Task: estimate the r²SCAN+rVV10 result for amorphous Ge0.36Te0.39Se0.25 (remark: a learned potential made the glass).
Answer: density 5.067 g/cm³, Young's modulus 22.356 GPa, mean coordination 2.720, mean bond length 2.564 Å and formation energy -0.032 eV/atom

Task: estimate the r²SCAN result for AcFeO6Br (#149).
Answer: density 6.190 g/cm³, mean distance to the nearest neighbour 1.983 Å, lattice constant a 5.162 Å, lattice constant c 5.334 Å and mean distance from the Br site to its 6 nearest neighbours 1.983 Å

Q: What does r²SCAN give for Zr3MoN6 (#206)?
A: The density is 6.05 g/cm³, the energy above competing phases is 88 meV/atom and the cohesive energy is 6.45 eV/atom.

Q: What does r²SCAN give for VTiCN (#160)?
A: The density is 5.579 g/cm³, the mean distance to the nearest neighbour is 2.085 Å, the lattice constant a is 2.967 Å, the lattice constant c is 14.62 Å and the mean distance from the Ti site to its 6 nearest neighbours is 2.119 Å.

Task: estimate the r²SCAN result for Th5Sb3 (#123).
Answer: density 10.09 g/cm³, energy above competing phases 46 meV/atom, cohesive energy 5.45 eV/atom and states at Fermi level 0.80 per eV per atom

Q: What does r²SCAN+rVV10 give for LiLu2Te3 (#71)?
A: The density is 7.59 g/cm³, the energy above competing phases is 17 meV/atom, the cohesive energy is 4.43 eV/atom and the states at Fermi level is 0.32 per eV per atom.

Task: estimate the r²SCAN+rVV10 result for GeSi2N4 (#148).
Answer: density 4.00 g/cm³, energy above competing phases -5 meV/atom and cohesive energy 5.67 eV/atom

Measurements on BeTe (F-43m) find a density of 5.09 g/cm³ and a cohesive energy of 661 kJ/mol (heats of formation).
Task: estimate the r²SCAN result for wurtzite BeTe (P63mc).
Answer: density 5.01 g/cm³ and cohesive energy 3.49 eV/atom

In experiments on TiO2 (phase not stated), the cohesive energy is 6.62 eV per atom (experimental atomization energy). In experiments on TiO2 (tetragonal), the density is 4.27 g/cm³.
Q: What does r²SCAN give for titanium dioxide (#7)?
A: The density is 4.69 g/cm³ and the cohesive energy is 6.71 eV/atom.

Q: What does r²SCAN give for ordered Ba0.8Sr0.2O (#166)?
A: The density is 5.83 g/cm³, the energy above competing phases is 15 meV/atom and the cohesive energy is 5.20 eV/atom.

Task: estimate the a learned potential result for amorphous La40Si37Y17Ti6 oxynitride with 31% N.
Answer: density 4.904 g/cm³, number density 68.693 atoms/nm³ and mean coordination of the cations 5.697

Q: What does r²SCAN+rVV10 give for BaAg2SiTe2S2 (C2)?
A: The density is 5.41 g/cm³.